Calculated properties

At the r2SCAN level, LaScSi4 [Pbam] shows a unit cell volume (Z = 4) of 469.0 Å³.
At the PBE+D3(BJ) level, AlGaP2 [P-4m2] shows a unit cell volume of 81.37 Å³ and a number of formula units Z of 1.
According to PBE, F7Rb3Ti [P4/mbm] has a volume of the conventional unit cell (Z = 2) of 416.2 Å³ and a volume per atom of 18.92 Å³.
At the r2SCAN+SOC level, HfBe2 [P6/mmm] shows a volume of the conventional unit cell (Z = 1) of 39.10 Å³.